Calculated properties

We ran r2SCAN with HSE06 band edges on OsO2 on GaN(0001) (remark: this method failed its lab check) and found that its n-type barrier height is 1.72 eV and its p-type barrier height is 1.43 eV. We ran r2SCAN with HSE06 band edges on GaN (000-1) covered by Y5Ge3 (remark: this method failed its lab check) and found that its n-type barrier height is 1.36 eV and its p-type barrier height is 1.79 eV. We ran r2SCAN with HSE06 band edges on InAlAs2 (001) covered by NiSi2 (remark: this method failed a lab check: a barrier's change between two contacts on one III–V crystal; this method failed a lab check: a barrier's change between two nitrides or other such compounds on Si or Ge) and found that its n-type barrier height is 0.673 eV and its p-type barrier height is 0.687 eV. We ran r2SCAN with HSE06 band edges on InAs (001) covered by Eu (remark: this method failed a lab check: a barrier's change between two contacts on one III–V crystal; this method failed a lab check: a barrier's change between two nitrides or other such compounds on Si or Ge) and found that its n-type barrier height is -0.78 eV and its p-type barrier height is 1.03 eV.